Calculated properties

Q: What does DFT-r2SCAN give for MgHgSn2As4 (I-4)?
A: The volume of the unit cell (16 atoms) is 448.8 Å³.

Q: What does optB86b-vdW give for MoNb₃C₂N₂ (P3m1, No. 156)?
A: The cell volume is 88.04 Å³ and the number of atoms in the cell is 8.

Task: estimate the DFT-r2SCAN result for zincblende barium monosulfide.
Answer: volume of the unit cell 348.6 Å³ and number of formula units Z 4

Task: estimate the GFN1-xTB (tight binding) result for Ga4SbAs3 (P-43m).
Answer: volume of the unit cell (8 atoms) 202.8 Å³

Task: estimate the DFT-PBEsol result for CoCu3Al6 (P3m1).
Answer: unit cell volume (10 atoms) 141.3 Å³

Q: What does PET-OMAD-S+D3(BJ) (machine-learned potential) give for 15R-carborundum (R3m, No. 160)?
A: The volume of the unit cell (hexagonal axes) is 305.0 Å³, the number of formula units Z is 15 and the volume per atom is 10.17 Å³.

Task: estimate the r²SCAN+rVV10 result for GaP (P-6m2).
Answer: volume of the conventional unit cell 92.72 Å³ and number of atoms in the cell 4

Task: estimate the DFT-r2SCAN result for Ti₃NbAl₂ intermetallic (P3̄m1, No. 164).
Answer: volume of the unit cell 99.34 Å³ and number of formula units Z 1

Q: What does DFT (LDA) give for magnesium indium selenide (MgIn₂Se₄) (P4̄2m, No. 111)?
A: The unit-cell volume is 186.2 Å³ and the number of atoms in the cell is 7.

Q: What does DFT-HSE06 give for BaMg₂Sb₂ (barium magnesium antimonide) (I4/mmm, No. 139)?
A: The unit cell volume is 307.5 Å³ and the number of formula units Z is 2.

Q: What does DFT-PBE give for TiGeSi₂N₄O₂ (P1, No. 1)?
A: The unit-cell volume is 138.0 Å³ and the number of atoms in the cell is 10.

Q: What does DFT-PBE give for Ti3P2Te3 (P-62m)?
A: The unit cell volume is 161.1 Å³ and the number of atoms in the cell is 8.

Q: What does DFT-PBEsol give for AlB2-type BaGa₂ (P6/mmm, No. 191)?
A: The volume of the conventional unit cell is 83.43 Å³ and the number of formula units Z is 1.

Task: estimate the DFT-r2SCAN result for BaPtO3 (Pbca).
Answer: cell volume 619.6 Å³, number of formula units Z 8 and volume per atom 15.49 Å³

Q: What does DFT-HSE06 give for ZnCuAl intermetallic (Ama2, No. 40)?
A: The volume of the conventional unit cell (Z = 4) is 167.4 Å³.

Q: What does DFT-r2SCAN give for Cs₆AcSc(AsO₄)₄ (C2/m, No. 12)?
A: The volume of the conventional unit cell (Z = 2) is 1074 Å³.

Q: What does DFT-HSE06 give for monoclinic zinc diarsenide?
A: The unit cell volume is 567.7 Å³, the number of atoms in the cell is 24 and the volume per atom is 23.65 Å³.

Q: What does DFT-PBE give for Fe₄CoNi₂ intermetallic (R3̄m, No. 166)?
A: The unit cell volume (hexagonal axes) is 244.1 Å³, the number of atoms in the cell is 21 and the volume per atom is 11.63 Å³.

Task: estimate the DFT-PBEsol result for cadmium thioindate (CdIn₂S₄) (Fd3̄m, No. 227).
Answer: volume of the conventional unit cell (56 atoms) 1276 Å³

Task: estimate the DFT-r2SCAN result for SrRh₂Sb₂ (strontium rhodium antimonide) (C2/m, No. 12).
Answer: unit cell volume (10 atoms) 231.4 Å³ and volume per atom 23.14 Å³

Q: What does N12-SX give for body-centered cubic titanium?
A: The cell volume is 34.76 Å³ and the number of atoms in the cell is 2.

Q: What does DFT-r2SCAN give for Ca₂Ge₂PAs₃ (C2, No. 5)?
A: The unit cell volume (16 atoms) is 399.6 Å³ and the volume per atom is 24.97 Å³.

Task: estimate the rMS-RPBEl result for ScHf₃Nb₂ intermetallic (P6̄2m, No. 189).
Answer: volume of the unit cell 126.0 Å³, number of atoms in the cell 6 and volume per atom 21.00 Å³

Task: estimate the r²SCAN+rVV10 result for (AsF₃)(BF₃) (P2₁/c, No. 14).
Answer: unit cell volume 439.7 Å³, number of formula units Z 4 and volume per atom 13.74 Å³